DFT results

crystal; space group; method; result
Li3MnBr6; P21/c; r²SCAN+U+rVV10; "electric field gradient (EFG) Vzz at manganese nuclei -0.50 ×10²¹ V/m²; ηQ(Mn) 0.70; magnitude of CQ(Mn) 4.00 MHz; highest-frequency Mn NQR line 1.11 MHz"
Sr3Nb2CS4; C2/c; r2SCAN; "calculated density 4.25 g/cm^3; signed distance to the hull of all other phases (positive above) 79 meV per atom; E_coh 5.55 eV per atom; total density of states (TDOS) at EF 0.11 per eV per atom"